DFT results

Crystal  Space group  Case  Functional  Formation energy of interstitial H⁺ at the valence-band top [eV]
rhombohedral CdInPS  R3m  H_i  r2SCAN, against HSE06's band edges  0.34
orthorhombic BaYAgTe3  Cmcm  H_i  r2SCAN+rVV10, against HSE06's band edges  1.33